Computed values

## MnCu6La4S10 (space group P-1, No. 2), r2SCAN-optimized structure
CAM-B3LYP results
calculated smallest direct gap: 5.29 eV